Computed values

According to r²SCAN, Au5Pb [R32] has a cell volume V (hexagonal axes) of 345.2 Å³ and a number of atoms in the cell of 18. At the r²SCAN level, BaFe₂SeS₃ [Cm] shows a unit cell volume (Z = 2) of 334.0 Å³. According to r²SCAN, CoNi3Ge4 [P21/m] has a volume of the conventional unit cell (16 atoms) of 210.6 Å³. According to HSE, LuAg₂GaAl₈S₁₆ [I-4m2] has a unit cell volume of 1262 Å³, a number of formula units Z of 2 and a volume per atom of 22.53 Å³. According to HSE, Pt₂Ni₄Al₃Ge₃ [I4/mmm] has a unit-cell volume of 310.2 Å³ and a number of atoms in the cell of 24. According to mBEEF, La₄Au₃Ga [Pmm2] has a unit-cell volume (8 atoms) of 218.2 Å³ and a volume per atom of 27.27 Å³. At the PET-OMAD-S+D3(BJ) (machine-learned potential) level, cesium telluride [Fdd2] shows a conventional cell volume of 1175 Å³ and a number of formula units Z of 8. At the r²SCAN level, cubic Laves phase LuCo2 [Fd-3m] shows a cell volume V (Z = 8) of 353.3 Å³ and a volume per atom of 14.72 Å³. At the GGA-PBE level, LiBeN [P2₁/c] shows a volume of the conventional unit cell of 96.48 Å³, a number of atoms in the cell of 12 and a volume per atom of 8.040 Å³. At the rev-vdW-DF2 level, CdSc2S4 [Fd-3m] shows a volume of the unit cell of 1240 Å³ and a number of formula units Z of 8. At the r²SCAN level, Ti₂WIn [Fm-3m] shows a unit cell volume of 273.6 Å³ and a number of formula units Z of 4. At the HSE level, Rh₄NiPtAl₆ [I4/mmm] shows a unit cell volume (Z = 2) of 314.8 Å³. According to SevenNet-0 (machine-learned potential), Sn₃Ge₂C [I-4m2] (remark: doubtful: it relaxed to a cell whose proportions differ from the given one's by over 8%) has a cell volume (Z = 2) of 292.7 Å³. According to HSE, Cs₂PdMgBr₆ [I4/mmm] has a volume of the unit cell of 683.0 Å³ and a number of atoms in the cell of 20. At the r²SCAN level, Li₂MgPb₃ [P-3m1] shows a unit cell volume (6 atoms) of 141.9 Å³. At the GGA-PBEsol level, Ge₃SiO₈ [C2/m] shows a volume of the unit cell of 218.1 Å³ and a number of formula units Z of 2.